{"formula": "V3O10As", "sg": "P-4m2, #115", "xc": "r2SCAN+rVV10", "remark": "has imaginary modes; without LO-TO splitting", "ω_max(Γ) [cm-1]": 1014}
{"formula": "Zr3Y4O12", "sg": "P-1, #2", "case": "(21-3) slab, top layer Y2ZrO6, then Zr", "xc": "r2SCAN meta-GGA", "theoretical surface bandgap E_g [eV]": 4.24}
{"formula": "Cd2BaCs2Se4", "sg": "C2/m, #12", "xc": "PET-OMat-S (machine-learned potential)", "min. optical phonon freq. at Γ (imag. as negative) [cm-1]": 33.17}
{"formula": "AlSnSbO6", "sg": "P-31c", "case": "Sb vacancy", "xc": "HSE06 hybrid DFT", "remark": "further charges may be stable", "acceptor ionization energy (0/-) [eV]": 2.21, "acceptor level (0/-) below E_c [eV]": 1.35, "double acceptor level (-/2-) above E_v [eV]": 2.83, "double acceptor level (-/2-) below E_c [eV]": 0.73}
{"formula": "Sc3Se", "sg": "Cmcm, #63", "xc": "r2SCAN meta-GGA", "E_form [eV per atom]": -0.89}
{"formula": "Li2Ba2SbP", "sg": "P-6m2", "xc": "r2SCAN+rVV10", "number of electrons in occupied 3p states per P atom": 4.9, "occupied P 3p band center relative to the valence band maximum [eV]": -1.36}
{"formula": "TiN(100) (Fm-3m)/MgTa2O6(100) (P42/mnm)", "xc": "r2SCAN+rVV10", "remark": "this method failed a lab check: work of separation", "work per unit area to separate the interface into two free surfaces [J m-2]": 0.838}
{"formula": "B2 NiMn", "sg": "Pm-3m", "case": "+0.8% uniaxial strain along [110]", "xc": "r2SCAN meta-GGA", "remark": "without LO-TO splitting", "ω_max(Γ) [cm-1]": 263}